Task: estimate the r2SCAN+rVV10 with HSE06 band edges result for monolayer InSe on TaS2 (remark: this method failed a lab check: a barrier's change between two contacts, against spectra).
Answer: Schottky barrier Φn 1.775 eV and Schottky barrier Φp 0.637 eV